Computed values

Within optB86b-vdW, tetragonal Fe$_{2}$Sr$_{2}$OS$_{2}$Cl$_{2}$ (I4/mmm) ([001] axis strained uniaxially by -1%) is found to have a theoretical electronic band gap of 0.0 eV.
Within HSE06, hexagonal BeKAs (P-6m2) is found to have a theoretical electronic band gap of 1.7 eV.